Computed values

At the a search for surface states (r2SCAN) level, wurtz-kesterite Ag$_2$ZnSiS$_4$ shows a calculated intrusion of empty surface bands into the bulk gap of 0.00 eV, a calculated extent of occupied surface states into the band gap of 0.07 eV and a calculated energy range of the band gap covered by surface states of 0.07 eV.